First-principles data

When Sc on Si's site in amorphous Si2N2O (mean over sites) is calculated with HSE (remark: this method failed its lab check in oxides; a learned potential made the glass; the carrier often lies away from the defect), the transition level above valence band (0/-1) is 0.93 eV and the transition level below conduction band (0/-1) is 3.75 eV.

We ran r2SCAN with HSE06 band edges on a vanadium-for-Tm substitution in rhombohedral RbTmO$_{2}$ in R$\bar{3}$m, no. 166 (remark: 4f levels left out) and found that its transition level above valence band (+2/+1) is 2.09 eV, its transition level below conduction band (+2/+1) is 3.06 eV, its transition level above valence band (+1/0) is 2.86 eV, its transition level below conduction band (+1/0) is 2.30 eV, its transition level above valence band (0/-1) is 3.85 eV and its transition level below conduction band (0/-1) is 1.30 eV.

We ran HSE on a Cl–Ca defect pair (Cl$_{O}$–Ca$_{Zr}$) in monoclinic zirconia in P2$_{1}$/c, no. 14 and found that its transition level above valence band (-1/-2) is 5.05 eV and its transition level below conduction band (-1/-2) is 0.16 eV.

When Zn on Hf's site in amorphous HfO2 (mean over sites) is calculated with HSE (remark: this method failed its lab check; a learned potential made the glass; the carrier often lies away from the defect), the transition level above valence band (0/-2) is 1.59 eV and the transition level below conduction band (0/-2) is 4.03 eV.

We ran r2SCAN+rVV10 with HSE06 band edges on a H-site vacancy (V$_{H}$) in monoclinic C$_{4}$H$_{4}$BrN$_{2}$NaO$_{3}$ in C2/c, no. 15 (8f site at (0.21, 0.04, 0.23)) and found that its transition level above valence band (0/-1) is 2.50 eV and its transition level below conduction band (0/-1) is 1.97 eV.

We ran r²SCAN on Ge on Si's site next to a vacancy of Si in diamond cubic Si in Fd-3m (remark: the host may rearrange around Ge_Si–v_Si(-2)) and found that its transition level above valence band (-1/-2) is 0.83 eV.

When a Ba-site vacancy (V$_{Ba}$) in fresnoite (Ba$_{2}$TiSi$_{2}$O$_{8}$) is calculated with HSE (remark: further charges may be stable), the transition level above valence band (0/-2) is 1.55 eV and the transition level below conduction band (0/-2) is 4.30 eV.

We ran r2SCAN+rVV10 with HSE06 band edges on a Zr-for-Y substitution (Zr$_{Y}$) in orthorhombic SrY$_{2}$S$_{4}$ in Cmcm, no. 63 (remark: further charges may be stable) and found that its transition level above valence band (+1/0) is 1.86 eV and its transition level below conduction band (+1/0) is 0.38 eV.